DFT results

## Sr3PdSn3 in C2/m
r2SCAN results
mean Bader charge (Sr): 1.35 e
mean Bader charge (Pd): -1.03 e
mean Bader charge (Sn): -1.00 e

## LaYAu in P4/nmm
r2SCAN results
plasma frequency: 3.59 eV
rms Fermi velocity: 4.02 ×10⁵ m/s
resistivity times mean free path: 16.0 ×10⁻¹⁶ Ω m²
lowest plasma frequency: 3.27 eV
highest plasma frequency: 4.17 eV
resistivity times mean free path along best axis: 12.8 ×10⁻¹⁶ Ω m²

## Ga<sub>2</sub>InPt<sub>9</sub> in No. 123
r2SCAN results
volume: 15.3 Å³/atom

## N<sub>3</sub>Sr<sub>2</sub>Ta in No. 15, substitutional S on the N site, 8f lattice site located at 0.17, 0.34, 0.37
r2SCAN with HSE06 band edges results
unpaired electrons (charge +1): 0.00
unpaired electrons (charge 0): 1
unpaired electrons (charge -2): 1

## wurtzite-kesterite silver zinc tin sulfide, (001) in-plane biaxial strain of +1.5%
r2SCAN results
energy relative to the unstrained cell: 2.644 meV/atom
mean in-plane stress, positive in tension: 1.232 GPa

## PaIr<sub>3</sub> (100) [Pm-3m]/LaOF (001) [P4/nmm] Schottky contact
r2SCAN+rVV10 with HSE06 band edges results
remark: this method failed a lab check: a barrier's change between two metals on one substrate
electron barrier: 3.49 eV
hole barrier: 2.90 eV

## HfO<sub>2</sub> (101) (tetragonal zirconia type)/CuZn (110) interface
r2SCAN+rVV10 with HSE06 band edges results
electron barrier: 2.29 eV

## VMgCuO4 in Cmcm, No. 63
HSE06 results
calculated band gap: 2.67 eV

## C18H6Ca3O12 in R-3, (0001) surface, ending in Ca over 3 O
r2SCAN+rVV10 results
filled surface states above valence top: 0.78 eV
empty surface states below conduction bottom: 0.15 eV
tensile surface stress averaged over directions: -1.5 N/m

## Fe<sub>2</sub>MgO<sub>6</sub>Pd in No. 146
r2SCAN+U results
gap slope with pressure: 4.3 meV/GPa
calculated gap slope with log volume: -0.87 eV
calculated least direct gap slope with log volume: -0.79 eV
log moment slope with log volume: 0.04
hydrostatic bulk modulus: 200 GPa

## non-crystalline TiZrB (atomic ratio Ti:Zr:B = 50:31:19)
r2SCAN results
remark: a learned potential made the glass
density: 5.343 g/cm³
formation energy: -0.098 eV/atom

## Co<sub>4</sub>NiRu<sub>3</sub> in No. 21
PBEsol results
bulk modulus: 273 GPa

## Ca<sub>2</sub>GePPt<sub>6</sub> in No. 59
r2SCAN results
volume: 19.0 Å³/atom

## GaIn<sub>3</sub>Pt<sub>2</sub> in No. 224
LDA results
remark: doubtful
density of states within about 0.4 eV of the Fermi level: 0.372 states/eV per atom

## BaNb<sub>2</sub>O<sub>4</sub> in No. 57, electron self-trapping
r2SCAN results
remark: no self-trapped carrier was found
trapping energy: 0.00 eV

## BaSr in No. 227
r2SCAN results
plasma frequency: 1.59 eV
rms Fermi velocity: 2.62 ×10⁵ m/s
resistivity times mean free path: 57.5 ×10⁻¹⁶ Ω m²

## ScHf2P2 in P4/mbm
r2SCAN results
bulk modulus: 138 GPa

## MgCdSe2 in P-4m2
r2SCAN+rVV10 results
highest phonon frequency: 322 cm-1
highest longitudinal phonon frequency at gamma: 322 cm-1
mean phonon frequency: 158 cm-1
Debye temperature of the mean phonon frequency: 304 K
widest phonon gap: 63 cm-1
zero point energy: 29.4 meV/atom

## BiPSn in No. 12
r2SCAN+rVV10 results
width of hyperbolic range: 0.00 eV
mean interband ε2 from 800 to 2500 nm: 42

## AlCuNiTi in No. 216, +1% biaxial strain in (001), no Poisson relaxation
HSE12s results
density of states within about 0.2 eV of the Fermi level: 0.353 states/eV per atom
mean Fermi velocity: 4.486 10⁵ m/s
energy relative to the unstrained cell: 2.689 meV/atom
mean in-plane stress, positive in tension: 3.255 GPa

## Ba2SrNpS6 in P21/c
r2SCAN+rVV10 results
distance to the next valence band of its spin: 0.00 eV

## Rb4Cu6O5 in P63/m
r2SCAN+U results
bulk modulus: 25 GPa

## Co<sub>2</sub>FeGeO<sub>6</sub> in No. 146
r2SCAN+U results
Neel temperature: 111 K
mean field temperature: 146 K
Curie Weiss temperature: 8.5 K
magnon bandwidth: 24 meV
fastest magnon speed: 5.0 km/s
slowest magnon speed: 4.0 km/s

## Al<sub>3</sub>BaMg<sub>9</sub> in No. 12
r2SCAN results
elastic constant (C44): 42.4 GPa
elastic constant (C55): 27.5 GPa
elastic constant (C66): 28.0 GPa
elastic constant (C15): 0.0 GPa
elastic constant (C25): -2.1 GPa
elastic constant (C35): 1.8 GPa